crystal & symmetry & case & theory & κ$_{L}$ ∥ a (within one 100 nm grain) [W m-1 K-1] & phonon thermal conductivity in the b direction inside one 100 nm grain [W m-1 K-1] & intragrain lattice thermal conductivity along c for a grain size of 100 nm [W m-1 K-1] \\
\hline
BaZn3(BO3)2F2 & P-3 & at 600 K & DFT (r2SCAN) & 1.4 & 1.4 & 0.92 \\